Simulation summary

* monoclinic Sr$_{2}$MnTaO$_{6}$ in P2$_{1}$/c, temperature: 300 K: r2SCAN+U median heat-carrier MFP 13 nm, median heat-carrier speed 2.7 km s⁻¹, median phonon lifetime (heat-carrying modes) 4.6 ps
* tetragonal Sn$_{5}$AsTe$_{4}$ in I4: r2SCAN+rVV10 width of the energy range where the principal components of Re ε differ in sign 0.00 eV, mean interband ε″ (800–2500 nm) 18
* monoclinic Mn$_{3}$AlAs$_{3}$ in Cm: r2SCAN+rVV10 (remark: the magnetic order is undecided) magnetic moment 0.7 Bohr magnetons per atom
* a-Hf$_{0.9}$Tm$_{0.1}$O$_{1.95}$/4H-SiC gate stack: DFT (r2SCAN) (remark: a learned potential made the glass) insulator density 8.942 g/cm^3, optical dielectric constant of the insulator 4.026
* AgI3 in R-3m: hybrid DFT (HSE06) computed bandgap energy 1.1 eV
* cubic LiHfPtGa in F$\bar{4}$3m: MACE-MPA-0 (machine-learned potential) lowest q = 0 optical phonon frequency ν$_{opt}$ (minus sign if imaginary) 147.1 cm⁻¹
* monoclinic Y$_{2}$CoZn$_{3}$ in Cm: DFT (r2SCAN) yttrium 4d density of states at the Fermi energy per eV per yttrium atom 0.87, cobalt 3d density of states at the Fermi energy per eV per cobalt atom 0.59, zinc 3d density of states at the Fermi energy per eV per zinc atom 0.011
* monoclinic GeIBr$_{2}$ in C2/m, pressurized to 6 GPa: optB88-vdW lowest q = 0 optical phonon frequency ν$_{opt}$ (minus sign if imaginary) 38.56 cm⁻¹